DFT results

[r²SCAN+rVV10 with HSE06 band edges] C11H16Cl3N5Pd (P-1), Cl vacancy, 2i, frac. coords. 0.33 0.46 0.28, atomic μ fixed by the host's decomposition phases: formation energy with the Fermi level at midgap = 0.92 eV